Computed values

compound & symmetry & system & method & remark & result \\
\hline
Ca2O4Sn & Pbam & Ca interstitial & r²SCAN with HSE06 band edges & further charges may be stable & photoluminescence linewidth at 300 K for recombination of a valence-band hole with the defect in charge state 0 0.63 eV \\
La2O2Se & P-3m1 & La vacancy & r²SCAN with HSE06 band edges & - & emission bandwidth at 300 K for electron capture by a center of charge +1 0.58 eV \\
Se3Zr & P21/m & As-for-Se substitution, on the 2e position, fractional coordinates 0.61, 0.25, 0.83 & r²SCAN+rVV10 with HSE06 band edges & - & emission bandwidth at 300 K for electron capture by a center of charge 0 0.26 eV \\
BaMo4O16P2 & I-42m & Ta-for-Mo substitution & r²SCAN with HSE06 band edges & - & photoluminescence linewidth at 300 K for recombination of a valence-band hole with the defect in charge state -1 0.69 eV \\
α-Li2O & - & H in an interstitial position & r²SCAN with HSE06 band edges & - & emission bandwidth at 300 K for electron capture by a center of charge 0 0.83 eV \\
Al7GaO12 & R-3 & missing Ga atom & HSE06 & further charges may be stable & emission bandwidth at 300 K for electron capture by a center of charge -2 0.86 eV \\
pseudowollastonite-type BaGeO3 & - & F-for-O substitution, 8f site at (0.22, 0.41, 0.39) & r²SCAN with HSE06 band edges & - & photoluminescence linewidth at 300 K for recombination of a valence-band hole with the defect in charge state -1 0.75 eV \\
sinoite (N2OSi2) & - & Mo-for-Si substitution & HSE06 & - & emission bandwidth at 300 K for electron capture by a center of charge +1 0.76 eV \\